First-principles data

[HSE] NaAcPb2S4 [Fmmm]: volume = 27 Å³ per atom
[r²SCAN] ScPdPt2 [P4/mmm]: Sc-site Vzz = -0.78 ×10²¹ V/m², EFG asymmetry (Sc) = 0.00, magnitude of the Sc quadrupole coupling constant = 4.17 MHz, highest zero-field quadrupole resonance frequency of the Sc nuclei = 0.894 MHz, Pd-site Vzz = -5.21 ×10²¹ V/m², EFG asymmetry (Pd) = 0.00
[vdW-DF-cx] alpha-Al2O3 [R-3c]: bulk modulus K = 241 GPa; vs lab value: bulk modulus = 252 GPa (300 K, isothermal, isotropic average from single-crystal moduli)
[r²SCAN] monoclinic CuGeF6 [P21/c]: site-resolved magnetic moment (Cu) = 0.80 μ_B
[HSE] Sm2Ti2O5S2 [I4/mmm], N on S's site (remark: further charges may be stable; 4f levels left out): E(0/−) - E_VBM = 0.21 eV, E_CBM - E(0/−) = 1.76 eV
[GGA-PBEsol] tetragonal ZrNbSi2As2 [P4mm]: minimum optical phonon frequency ω_min at the Γ point (imaginary modes negative) = 110.1 1/cm, phonon contribution to the basal-plane electrical resistivity at 300 K = 15.44 uOhm cm, ρc (phonon-limited, 300 K) = 66.44 uOhm cm, total EPC strength λ = 0.244, electron MFP at 300 K = 11.83 nm
[r2SCAN+rVV10] glassy Sn0.71Zn0.22Ga0.07O1.745 (remark: a learned potential made the glass; this method failed its lab check; its conductivities tend to be low): vibrational thermal conductivity at 100 K in the Allen–Feldman model = 0.430 W/(m K), vibrational thermal conductivity at 150 K in the Allen–Feldman model = 0.572 W/(m K), vibrational thermal conductivity at 200 K in the Allen–Feldman model = 0.672 W/(m K), vibrational thermal conductivity at 250 K in the Allen–Feldman model = 0.742 W/(m K), vibrational thermal conductivity at 400 K in the Allen–Feldman model = 0.852 W/(m K), vibrational thermal conductivity at 500 K in the Allen–Feldman model = 0.886 W/(m K)
[r2SCAN+rVV10] Pm-3m NdHg(110) on Ima2 Ca2Ga2O5(010) (remark: this method failed a lab check: work of separation): work of separation per unit area = 2.05 J/m2